Simulation summary

Calculations on Ba16LaSc7Mo8O48 [I4/mmm] with r2SCAN+U yield a volume per atom of 14.1 Å3/atom.